Calculations on Pb2BO3I (space group P321, no. 150) with r2SCAN yield a crystallographic density D_x of 6.24 g/cc, an energy relative to competing phases of -33 meV/atom and an E_coh of 4.80 eV per atom.
With MACE-MPA-0 (machine-learned potential), we obtain for Al2CuTi (space group P4/mmm, no. 123) a ΔE_f of -0.38 eV per atom.
With HSE06, we obtain for BiAuTe2 (space group R-3m) a theoretical band gap E_g of 0.00 eV.
With r2SCAN, we obtain for NiMgP (space group P63/mmc, no. 194) a crystallographic density D_x of 4.26 g/cc, an E_coh of 3.86 eV per atom and a DOS at the Fermi level of 0.48 per eV per atom.
Calculations on Mn2CeB6 (space group Immm, no. 71) with PBE yield a crystallographic density D_x of 6.38 g/cc, an energy relative to competing phases of -50 meV/atom, an E_coh of 6.13 eV per atom and a DOS at the Fermi level of 0.36 per eV per atom.
With r²SCAN+rVV10, we obtain for antifluorite lithium telluride (space group Fm-3m, no. 225) a theoretical band gap E_g of 2.85 eV.
Calculations on CuKH2 (space group R-3m, no. 166) with r2SCAN yield a ΔE_f of -0.03 eV per atom.
With PET-OMat-S+D3(BJ) (machine-learned potential), we obtain for YInN2 (space group R-3m) (remark: doubtful) a direction-averaged lattice contribution to the thermal conductivity at room temperature of 7.390 W/m-K, an in-plane (⊥ c) lattice thermal conductivity at room temperature of 7.940 W/m-K, a κ_L along the c axis at room temperature of 6.292 W/m-K and a mean phonon thermal conductivity κ_ph at room temperature, excluding phonon-isotope scattering of 7.393 W/m-K.
Calculations on PaLuO4 (space group I41/amd, no. 141) with r2SCAN yield a net magnetic moment μ of 0.00 μB per atom.
With PBEsol, we obtain for Co2Mn2N (space group Cmmm, no. 65) a density of electronic states g(E) within roughly 0.4 eV on either side of the Fermi level of 0.826 states/eV per atom, a spin polarization ratio near the Fermi energy of 17.33 % and a maximum site-projected spin moment of 2.073 μ_B.
With PBEsol, we obtain for CsK2P (space group Fm-3m) a minimum optical phonon frequency ω_min at the Γ point (imaginary modes negative) of 67.96 cm-1 and a linear birefringence (e-ray index minus o-ray index) of 0.000.
Calculations on Co2Ba3O6 (space group I4/mmm, no. 139) (double counting: following, kelvin: 600) with PBEsol+DMFT at 600 K, paramagnetic yield a theoretical energy gap of the paramagnetic state from dynamical mean-field theory of 2.1 eV, a largest long-lived local moment along one axis in paramagnetic DMFT of 3.7 μ_B and a largest unscreened (instantaneous) local moment along one axis within DMFT of 3.71 μ_B.
Calculations on ferroelectric sodium nitrite (+1% (010) biaxial strain) with PBEsol yield a minimum optical phonon frequency ω_min at the Γ point (imaginary modes negative) of 126.6 cm-1.
With r²SCAN+rVV10, we obtain for cubic strontium titanate a theoretical band gap E_g of 2.27 eV. Experimentally, it has a band gap of 3.3 eV (cubic perovskite, indirect, approximate).
With PBEsol, we obtain for SnAuCd2 (space group F-43m, no. 216) (remark: without LO-TO splitting) an ω_max(Γ) of 98 cm-1.
Calculations on a sheet of 2H-tungsten ditelluride (space group P63/mmc, no. 194) (thickness 1 layer) with rev-vdW-DF2 yield an energy of cleavage of 0.37 J m-2.
Calculations on V2LiH6 (space group I4/mmm, no. 139) with r2SCAN yield a crystallographic density D_x of 3.14 g/cc, an energy relative to competing phases of -4 meV/atom, an E_coh of 3.07 eV per atom and a DOS at the Fermi level of 0.19 per eV per atom.
Calculations on PdNiK2F6 (space group P4/mmm, no. 123) with HSE06 yield a net magnetic moment μ of 0.00 μB per atom.
With r2SCAN, we obtain for VFeS2 (space group P-3m1, no. 164) a theoretical E_g (direct) of 0.50 eV.
With r2SCAN, we obtain for Ti5Mg3C2O4 (space group P3m1, no. 156) a ΔE_f of -1.98 eV per atom.
With vdW-DF, we obtain for ordered Al0.25In0.75N (space group P-43m, no. 215) an effective mass of electrons of 0.06 m0.
With r²SCAN+rVV10, we obtain for BiBaLi (space group P4/nmm, no. 129) a crystallographic density D_x of 6.07 g/cc and an E_coh of 3.16 eV per atom.
Calculations on AcSi2 (space group P6/mmm, no. 191) with PBE yield a ΔE_f of -0.53 eV per atom.
Calculations on PdMg (B2) with Mg richness of 0 with VASP (PBEsol) yield a surface share of the most exposed facets of 92.0 %.